Calculated properties

We ran PET-OMat-S (machine-learned potential) on Ta3Mo5 (Imm2, #44) and found that its unit-cell volume is 265.6 Å³, its number of formula units Z is 2 and its volume per atom is 16.60 Å³.